{"compound": "orthorhombic AlBi2LiRb2", "space_group": "No. 72", "method": "r²SCAN shifted to the HSE06 gap + SOC", "refractive index at 589 nm for light polarized along a": 3.36, "n (E ∥ b, λ = 589 nm)": 3.41, "index of refraction for c-polarized light (589 nm)": 3.78}
{"compound": "NaCl-type strontium monoselenide", "system": "(210) surface, terminated by a half-occupied layer of SrSe, with SrSe beneath", "method": "r²SCAN+rVV10", "computed band gap energy at the crystal face [eV]": 2.34}
{"compound": "orthorhombic Al5IrPdSr", "space_group": "No. 44", "method": "DFT (r2SCAN)", "partial DOS of Sr 4d states at E_F per eV and Sr atom": 0.37, "partial DOS of Ir 5d states at E_F per eV and Ir atom": 0.47, "partial DOS of Pd 4d states at E_F per eV and Pd atom": 0.15, "partial DOS of Al 3p states at E_F per eV and Al atom": 0.35}
{"compound": "triclinic Bi7O18Ta3", "space_group": "No. 1", "system": "substitutional Cl on the O site (Cl_{O}), Wyckoff position 1a (0.12, 0.51, 0.43)", "method": "hybrid DFT (HSE06)", "trap level E_t − E_v (-1/+1) [eV]": 3.11, "trap depth E_c − E_t (-1/+1) [eV]": 0.55}
{"compound": "TaNi2Pd", "space_group": "I4/mmm", "method": "DFT (r2SCAN)", "partial DOS of Ta 5d states at E_F per eV and Ta atom": 0.50, "partial DOS of Ni 3d states at E_F per eV and Ni atom": 0.22, "partial DOS of Pd 4d states at E_F per eV and Pd atom": 0.16}
{"compound": "rhombohedral Bi2Pb4S7", "space_group": "No. 166", "method": "r²SCAN+rVV10", "monolayer thickness t (top to bottom atomic plane) [angstrom]": 20.43, "lattice strain on going from bulk to free-standing monolayer [%]": -0.2, "repeat distance per layer in the bulk [angstrom]": 23.09, "closest atomic contact between neighboring layers [angstrom]": 3.60}
{"compound": "orthorhombic GeS2Sn", "space_group": "No. 63", "method": "r²SCAN+rVV10", "shear modulus μ [GPa]": 13, "E-modulus [GPa]": 34}
{"compound": "tetragonal MoO6Sr2Zn", "system": "temperature: 300 K", "method": "DFT (r2SCAN)", "isochoric heat capacity per unit volume [MJ/(m³ K)]": 2.71, "third-order anharmonic force in classically sampled thermal configurations as a percent of the harmonic force": 15}
{"compound": "Na2Li2CaBi2", "space_group": "R-3m", "system": "(11-20) surface, 9.9 Å film", "method": "HSE12", "computed smallest direct gap [eV]": 1.184}
{"compound": "Hf3Ni4Si2", "space_group": "P-62m", "method": "DFT (r2SCAN)", "unscreened free-electron (Drude) plasma energy [eV]": 3.38, "unscreened plasma energy (minimum over polarisation directions) [eV]": 2.33, "lowest bulk plasmon energy [eV]": 16.88, "fraction of incident sunlight absorbed by an opaque specimen [%]": 45, "daylight transmittance of a 10 nm film [%]": 17, "width of the hyperbolic frequency range [eV]": 0.00}
{"compound": "tetragonal lead diselenide (PbSe2)", "space_group": "No. 140", "system": "n-type carriers", "method": "HSE06 + SOC", "max. power factor/τ (Seebeck magnitude ≥ 100 μV/K, T = 600 K) [×10¹⁰ W/(m K² s)]": 11, "max. power factor/τ (Seebeck magnitude ≥ 100 μV/K, T = 900 K) [×10¹⁰ W/(m K² s)]": 21}
{"compound": "CsAuS3", "space_group": "C2/c", "method": "DFT-PBEsol", "computed smallest direct gap [eV]": 1.907}